First-principles data

crystal  space group  functional  result  lab value
Ag4Au3Sn2  C2/m  r²SCAN  E above hull 63 meV atom⁻¹; cohesion energy 3.16 eV per atom; density of states at the Fermi energy 0.30 per eV per atom; bare electronic specific heat coefficient γ 6.39 mJ/(mol K²); crystal density 12.42 g/cc; formation energy with SOC -0.018 eV per atom  -
As3Cu4Yb2  P-62m  r²SCAN  E above hull 11 meV atom⁻¹; cohesion energy 3.83 eV per atom; density of states at the Fermi energy 0.45 per eV per atom; bare electronic specific heat coefficient γ 9.45 mJ/(mol K²); crystal density 9.04 g/cc; formation energy with SOC -0.700 eV per atom  -
AlRh3Zn2  Cmmm  r²SCAN  E above hull 0.0 meV atom⁻¹; cohesion energy 4.54 eV per atom; density of states at the Fermi energy 0.33 per eV per atom; bare electronic specific heat coefficient γ 4.62 mJ/(mol K²); crystal density 9.76 g/cc  -
CoRh4  C2/m  PBEsol+DMFT  Sommerfeld coefficient γ 31.320 mJ/(mol K²)  -
AgAuPt2  C2/m  r²SCAN  E above hull 28 meV atom⁻¹; cohesion energy 4.43 eV per atom; density of states at the Fermi energy 0.44 per eV per atom; bare electronic specific heat coefficient γ 4.12 mJ/(mol K²); crystal density 17.66 g/cc; formation energy with SOC -0.012 eV per atom  -
Tl2PtBr2Cl4  I4/mmm  r2SCAN+rVV10  constant-volume heat capacity at 50 K 111.6 J/(mol K); constant-volume heat capacity at 100 K 163.8 J/(mol K); constant-volume heat capacity at 200 K 202.5 J/(mol K); constant-volume heat capacity at 298 K 213.3 J/(mol K); constant-volume heat capacity at 600 K 221.4 J/(mol K); constant-volume heat capacity at 1000 K 223.2 J/(mol K)  -
GeTaTi  P4/nmm  PBEsol+DMFT  Sommerfeld coefficient γ 4.497 mJ/(mol K²)  -
copper aluminate spinel (CuAl2O4)  -  r²SCAN  E above hull 74 meV atom⁻¹; cohesion energy 5.72 eV per atom; density of states at the Fermi energy 0.07 per eV per atom; bare electronic specific heat coefficient γ 1.12 mJ/(mol K²); crystal density 4.57 g/cc  density = 4.6 g/cm³ (spinel, X-ray density)